Simulation summary

Calculations on Rb3K3Te4Se2 (P-62m, #189) with r2SCAN+rVV10 yield a unit-cell volume (12 atoms) of 496.8 Å³ and a volume per atom of 41.40 Å³.
With DFT-r2SCAN, we obtain for Sc2Co3Si5 (Ibam, #72) a unit-cell volume of 542.8 Å³ and a number of atoms in the cell of 40.
With DFT-PBEsol, we obtain for AlCu (Cmcm, #63) a unit-cell volume (8 atoms) of 106.5 Å³.
Calculations on TaV2C2 (Immm, #71) with PET-MAD-S 1.6 (machine-learned potential) yield a unit-cell volume of 113.5 Å³, a number of formula units Z of 2 and a volume per atom of 11.35 Å³.
Calculations on half-Heusler LiMgBi (F-43m) with DFT-r2SCAN yield a unit-cell volume (12 atoms) of 310.9 Å³.
Calculations on TiS (P-6m2, #187) with DFT-r2SCAN yield a unit-cell volume (2 atoms) of 29.72 Å³.
Calculations on SrHN (I4mm, #107) with DFT-PBEsol yield a unit-cell volume (Z = 2) of 83.68 Å³ and a volume per atom of 13.95 Å³.
Calculations on Ti4ZnPd (Cmmm, #65) with DFT-HSE06 yield a unit-cell volume (Z = 2) of 192.9 Å³.
Calculations on Y2Ir3Ge (R-3m, #166) with DFT-r2SCAN yield a unit-cell volume (hexagonal axes, Z = 3) of 320.4 Å³ and a volume per atom of 17.80 Å³.
Calculations on BeAu2SnS4 (I-4, #82) with PET-OMat-S (machine-learned potential) yield a unit-cell volume of 340.4 Å³ and a number of atoms in the cell of 16.
Calculations on FeRh2Cu (P4/mmm, #123) with DFT-r2SCAN yield a unit-cell volume (Z = 1) of 52.16 Å³.
With DFT-PBEsol, we obtain for SrNiO2 (Cmcm, #63) a unit-cell volume (16 atoms) of 217.5 Å³.
Calculations on ScHfZr2N (P4/mmm, #123) with mBEEF yield a unit-cell volume of 92.66 Å³ and a number of formula units Z of 1.
With EAM (force field), we obtain for hcp Cu a unit-cell volume (2 atoms) of 23.95 Å³.
Calculations on BaSr3SiGe3 (Pmm2, #25) with HISS yield a unit-cell volume of 235.5 Å³ and a number of formula units Z of 1.
With HISS, we obtain for InGaNAs (Pmc2_1, #26) a unit-cell volume of 145.8 Å³ and a number of atoms in the cell of 8.